| Compound | Space group | Case | Method | Remark | Result |
|---|---|---|---|---|---|
| rhombohedral Al<sub>3</sub>As<sub>4</sub>BiIn<sub>2</sub> | R3m | - | r2SCAN | - | lowest ω<sub>opt</sub>(Γ) (< 0 if imaginary) 30.42 cm⁻¹; κ<sub>l</sub>,avg (300 K) 11.95 W/m-K; in-plane (⊥ c) lattice thermal conductivity at room temperature 14.80 W/m-K; κ<sub>l</sub>,avg (300 K, no isotope scattering) 11.95 W/m-K |
| monoclinic Te<sub>8</sub>W<sub>5</sub> | C2/m | - | r2SCAN | - | formation energy 0.11 eV per atom |
| (101)-oriented orthorhombic titanium sesquioxide surface | Immm | top layer Ti, then O | r2SCAN+U | - | sphere-integrated magnetisation of the outermost titanium atoms 0.59 Bohr magnetons |
| CsCuS | Cmcm | - | r2SCAN+rVV10 | - | energy offset between the first and second valence bands 0.25 eV |
| orthorhombic iron orthotantalate | Cmm2 | - | r2SCAN+U | - | Fe 3d orbital occupancy per atom 5.6; band center ε_3d − E<sub>VBM</sub> of occupied Fe states -5.81 eV; Ta 5d orbital occupancy per atom 2.3; band center ε_5d − E<sub>VBM</sub> of occupied Ta states -4.14 eV; O 2p orbital occupancy per atom 5.0; band center ε_2p − E<sub>VBM</sub> of occupied O states -2.82 eV |
| AgCrO2F2 | P21/m | - | r2SCAN+U | - | C<sub>44</sub> 18.8 GPa; C<sub>55</sub> 17.0 GPa; C<sub>66</sub> 31.8 GPa; C<sub>15</sub> 5.9 GPa; C<sub>25</sub> 6.1 GPa; C<sub>35</sub> -14.6 GPa |
| monoclinic ZnC<sub>4</sub>H<sub>4</sub>Se<sub>4</sub> | C2 | - | MACE-MPA-0 (machine-learned potential) | - | formation energy 0.02 eV per atom |
| monoclinic As<sub>4</sub>NiPd<sub>3</sub>Zr<sub>3</sub> | Pm | - | r2SCAN | metallic, and in good metals electrons carry most of the heat | B/G 2.45; P-wave velocity V<sub>P</sub> 5.09 km s⁻¹; transverse sound velocity 2.62 km s⁻¹; v<sub>m</sub> 2.93 km s⁻¹; Debye temperature θ<sub>D</sub> 334 K; lower limit of lattice thermal conductivity 0.84 W/m-K |